Compound	Symmetry	Method	Result
ZrVSb	I4/mmm	r2SCAN	unit cell volume (Z = 4) 234.1 Å³; volume per atom 19.51 Å³
orthorhombic ScGa₂N₃	Imm2	r2SCAN	unit cell volume 143.8 Å³; number of formula units Z 2